Computed values

HSE06 run on zinc blende SiGe, hydrogen–tin defect pair (H_i–Sn_Ge), long-range-ordered alloy (remark: Sn_Ge–H_i(+1) can rearrange into a lower defect; Sn_Ge(0) can rearrange into a lower defect) finished: E_bind (Sn_Ge^0 + H_i^+1 ⇌ (Sn_Ge–H_i)^+1, positive = bound) = 0.02 eV
HSE06 run on diamond cubic Si (space group Fd-3m), Zn on Si's site next to interstitial O finished: E_bind (Zn_Si^0 + O_i^0 ⇌ (Zn_Si–O_i)^0, positive = bound) = 0.84 eV, E_bind (Zn_Si^-1 + O_i^0 ⇌ (Zn_Si–O_i)^-1, positive = bound) = 0.21 eV, E_bind (Zn_Si^-2 + O_i^0 ⇌ (Zn_Si–O_i)^-2, positive = bound) = -0.13 eV
r2SCAN run on baddeleyite-type HfO2, vacancy–niobium defect pair (VHf–NbHf) (remark: Nb_Hf–v_Hf can rearrange into a lower defect; v_Hf(-4) may not be converged) finished: E_bind (Nb_Hf^+1 + V_Hf^-4 ⇌ (Nb_Hf–V_Hf)^-3, positive = bound) = 1.34 eV
HSE06 run on wurtzite GaN, vacancy–sulfur defect pair (VGa–SN) (remark: S_N–v_Ga can rearrange into a lower defect) finished: E_bind (S_N^+1 + V_Ga^0 ⇌ (S_N–V_Ga)^+1, positive = bound) = 1.99 eV, E_bind (S_N^+1 + V_Ga^-1 ⇌ (S_N–V_Ga)^0, positive = bound) = 2.29 eV, E_bind (S_N^+1 + V_Ga^-2 ⇌ (S_N–V_Ga)^-1, positive = bound) = 2.61 eV, E_bind (S_N^+1 + V_Ga^-3 ⇌ (S_N–V_Ga)^-2, positive = bound) = 2.94 eV
r2SCAN run on wurtzite AlN, lithium–germanium defect pair (LiAl–GeAl) finished: E_bind (Ge_Al^+1 + Li_Al^0 ⇌ (Ge_Al–Li_Al)^+1, positive = bound) = 0.28 eV, E_bind (Ge_Al^+1 + Li_Al^-1 ⇌ (Ge_Al–Li_Al)^0, positive = bound) = 0.72 eV, E_bind (Ge_Al^+1 + Li_Al^-2 ⇌ (Ge_Al–Li_Al)^-1, positive = bound) = 1.19 eV
HSE06 run on monoclinic ZrO2 (space group P21/c, #14), strontium–aluminum defect pair (SrZr–AlZr) (remark: the host may rearrange around Al_Zr–Sr_Zr(-1); the host may rearrange around Sr_Zr(0)) finished: E_bind (Al_Zr^-1 + Sr_Zr^0 ⇌ (Al_Zr–Sr_Zr)^-1, positive = bound) = 1.65 eV
PBE0 run on bixbyite In2O3, oxygen–tin defect pair (O_i–Sn_In) finished: E_bind (Sn_In^+1 + O_i^0 ⇌ (Sn_In–O_i)^+1, positive = bound) = 0.07 eV, E_bind (Sn_In^+1 + O_i^-2 ⇌ (Sn_In–O_i)^-1, positive = bound) = 0.88 eV
r2SCAN run on h-BN (space group P63/mmc), C on N's site next to Mg on B's site (remark: C_N–Mg_B(-2) has rearranged away from the named sites) finished: E_bind (C_N^-1 + Mg_B^-1 ⇌ (C_N–Mg_B)^-2, positive = bound) = 0.39 eV
r2SCAN run on β-Ga2O3, hydrogen–vacancy defect pair (H_i–V_Ga) (remark: the host may rearrange around v_Ga–H_i(+1); v_Ga–H_i can rearrange into a lower defect; v_Ga can rearrange into a lower defect) finished: E_bind (V_Ga^0 + H_i^+1 ⇌ (V_Ga–H_i)^+1, positive = bound) = 1.72 eV
r2SCAN run on 4H-SiC (space group P63mc, #186), boron–arsenic defect pair (BSi–AsSi) finished: E_bind (As_Si^+1 + B_Si^-1 ⇌ (As_Si–B_Si)^0, positive = bound) = 0.57 eV